MgZrNi₂Bi₂ (#122), temperature: 300, doping: 20 by r²SCAN -> complexity factor (n-type, 10²⁰ carriers/cm³, 300 K) 3.6, best-to-worst-axis S²σ ratio at 300 K, at the electron concentration that maximises the best-axis S²σ 1.1, p-type Fermi surface complexity factor Nv*K* at 10²⁰ cm⁻³ and 300 K 1.3, peak σS² along the most favourable axis relative to σS² along the least favourable axis at equal p-type doping (300 K) 1.1, two-signed thermopower at 300 K 0 μV K⁻¹
Nb2BeBP (P-6m2), temperature: 300, doping: 20 by r²SCAN -> complexity factor (n-type, 10²⁰ carriers/cm³, 300 K) 6.9, p-type Fermi surface complexity factor Nv*K* at 10²⁰ cm⁻³ and 300 K 4.8, two-signed thermopower at 300 K 10 μV K⁻¹